We ran DFT-r2SCAN on Ca3 Pd7 Zn2 (space group R$\bar{3}$m, #166) and found that its Pd 4d orbital occupancy per atom is 9.5, its centre of gravity of the occupied Pd 4d states with respect to the Fermi energy is -2.82 eV, its Zn 3d orbital occupancy per atom is 10 and its centre of gravity of the occupied Zn 3d states with respect to the Fermi energy is -7.34 eV. When Os1 Si2 (space group P4/mmm, #123) is calculated with MS2, the N(E) within ~0.2 eV of E$_{F}$ is 0.210 states/eV per atom. When Bi1 O2 (space group I4$_{1}$/amd, #141) is calculated with DFT (LDA), the compression modulus is 116 GPa. When La3SiO2N3 (space group Fmm2) is calculated with DFT-r2SCAN, the hull distance is 26 meV atom⁻¹, the E$_{coh}$ per atom is 6.39 eV atom⁻¹ and the ρ is 6.68 g/cm³. When beta-GaAlO$_{3}$ is calculated with DFT-r2SCAN, the ρ is 4.89 g/cm³, the formation energy with respect to competing phases is 2 meV atom⁻¹ and the E$_{coh}$ per atom is 5.69 eV atom⁻¹. We ran DFT-r2SCAN on YIn(BO3)2 (space group R-3) and found that its root-mean-square displacement of Y along one axis at 0 K is 0.037 angstrom, its root-mean-square displacement of In along one axis at 0 K is 0.033 angstrom, its root-mean-square displacement of B along one axis at 0 K is 0.052 angstrom and its root-mean-square displacement of O along one axis at 0 K is 0.057 angstrom. We ran DFT-HSE06 on Te on the Al site in AlN glass (remark: this method missed its lab check in oxides; a learned potential made the glass; only 3 of 6 sites gave a value) and found that its std. dev. over sites, vertical level vs. VBM, +1 → +2 is 0.35 eV. We ran HSEsol on Ca2 P3 Pt7 Zr1 (space group I$\bar{4}$m2, #119) and found that its cell volume per atom is 16.8 Å^3/atom. We ran DFT-r2SCAN on YPt2In (space group P63/mmc) and found that its ω$_{p}$ is 4.8 eV, its square root of the mean-square Fermi velocity is 0.54 ×10⁶ m/s, its electronic density of states N(E$_{F}$) for both spin directions is 0.60 per eV per atom, its electron–phonon coupling constant λ is 0.44, its transport EPC parameter is 0.46 and its energy below which phonons contribute 50% of the transport coupling constant λ$_{tr}$ is 10 meV. When ThCr2Si2-type Fe2Ge2Tb(100) surface (space group I4/mmm) (7.9 Å film) is calculated with BEEF-vdW (remark: doubtful: it includes the strain energy of another functional's geometry), the specific surface energy is 1.48 J m⁻². We ran MS-PBEl on Pt1 Rh1 Ta1 (space group P6$_{3}$/mmc, #194) and found that its N(E) within ~0.2 eV of E$_{F}$ is 0.595 states/eV per atom. When Cu1 In1 Mg2 Se4 (space group I$\bar{4}$2m, #121) is calculated with r²SCANh, the computed E$_{g}$^dir is 1.82 eV, the computed E$_{g}$ (with SOC) is 1.77 eV, the ρ is 4.44 g/cm³ and the formation energy with respect to competing phases is 17 meV atom⁻¹. We ran r²SCAN+rVV10 on As2 Ba5 O2 (space group Ima2, #46) and found that its O 2p orbital occupancy per atom is 5.3 and its mean energy of the filled oxygen 2p states measured from the valence band edge is -2.51 eV. When Ge5 Sc3 (space group Fdd2, #43) is calculated with DFT-r2SCAN, the imaginary dielectric function ε$_{2}$ (interband only) at 0.5 eV is 55, the imaginary dielectric function ε$_{2}$ (interband only) at 0.75 eV is 52, the imaginary dielectric function ε$_{2}$ (interband only) at 1 eV is 39, the imaginary dielectric function ε$_{2}$ (interband only) at 1.25 eV is 36, the imaginary dielectric function ε$_{2}$ (interband only) at 1.5 eV is 30 and the imaginary dielectric function ε$_{2}$ (interband only) at 2 eV is 24. We ran DFT-r2SCAN on Fe3 Ga1 Zr2 (space group P6$_{3}$/mmc, #194) and found that its ρ is 7.65 g/cm³, its formation energy with respect to competing phases is 17 meV atom⁻¹, its E$_{coh}$ per atom is 5.03 eV atom⁻¹ and its electronic density of states at the Fermi level N(E$_{F}$) is 0.80 per eV per atom. We ran DFT-r2SCAN on As4 Hf1 Ni3 Pd1 Zr2 (space group Pm, #6) and found that its Hf 5d PDOS at E$_{F}$ (states/eV/Hf atom) is 0.23, its Zr 4d PDOS at E$_{F}$ (states/eV/Zr atom) is 0.24, its Ni 3d PDOS at E$_{F}$ (states/eV/Ni atom) is 0.17, its Pd 4d PDOS at E$_{F}$ (states/eV/Pd atom) is 0.062, its As 4s PDOS at E$_{F}$ (states/eV/As atom) is 0.005 and its As 4p PDOS at E$_{F}$ (states/eV/As atom) is 0.064. When Gd1 La1 O3 (space group Pnma, #62) is calculated with DFT-r2SCAN, the EFG V$_{zz}$ (La) is -17.3 ×10²¹ V/m², the (V$_{xx}$ − V$_{yy}$)/V$_{zz}$ at the La site is 0.61, the abs(C$_{Q}$) for La is 86.0 MHz, the frequency of the uppermost La NQR line is 17.7 MHz, the EFG V$_{zz}$ (Gd) is 9.09 ×10²¹ V/m² and the (V$_{xx}$ − V$_{yy}$)/V$_{zz}$ at the Gd site is 0.63. When B3 Ba3 Fe1 O9 (space group R$\bar{3}$, #148) is calculated with r²SCAN+U, the molecular-field ordering temperature is 34 K and the Curie-Weiss temperature θ$_{CW}$ is -34 K. When the O vacancy in In2 Mo1 O10 Te2 (space group P2$_{1}$/c, #14) (4e site (0.39, 0.58, 1.0)) is calculated with r²SCAN+rVV10 with HSE06 band edges (remark: further charges may be stable), the unpaired-spin count for q = +2 is 0.00 and the unpaired-spin count for q = +1 is 1. When a S-on-As antisite defect in As2 S2 Se1 (space group P2$_{1}$/c, #14) (4e site (0.05, 0.13, 0.28)) is calculated with r²SCAN+rVV10 with HSE06 band edges (remark: further charges may be stable), the ZPL (h⁺ capture at q = -1) is 0.94 eV, the relaxation energy for hole capture in charge state -1 is 0.37 eV, the average vibrational quantum for hole capture by a center of charge -1 is 15 meV, the Huang–Rhys factor (lower bound) for hole capture in the -1 charge state is 24.7, the ΔE$_{b}$ (classical, nonradiative hole capture, q = -1) is 0.22 eV and the E$_{em}$ (radiative h⁺ capture, initial charge -1) is 0.57 eV. We ran PET-OMat-S (machine-learned potential) on Ni1 P1 Pt5 (space group P4/mmm, #123) and found that its cell volume per atom is 15.0 Å^3/atom. We ran DFT-r2SCAN on Al4 La1 Sc1 (space group R$\bar{3}$m, #166) and found that its cell volume per atom is 20.4 Å^3/atom. We ran PET-OMat-S (machine-learned potential) on Al1 Au6 Pd2 (space group C2/m, #12) and found that its isotropic shear modulus μ (Hill approximation) is 20.06 GPa, its polycrystalline Young's modulus (Hill) is 57.36 GPa, its isotropic Poisson ratio (VRH) is 0.430, its v$_{L}$ (polycrystal) is 3.245 km s⁻¹, its transverse acoustic velocity v$_{T}$ in polycrystalline form is 1.139 km s⁻¹ and its Debye temperature Θ$_{D}$ from the average sound velocity is 150.0 K. We ran r²SCAN+rVV10 on Np1 Pr3 Rb4 S8 (space group R$\bar{3}$m, #166) and found that its m$_{e}$* in the ab plane is 0.53 m₀ and its effective electron mass in the c direction is 0.78 m₀.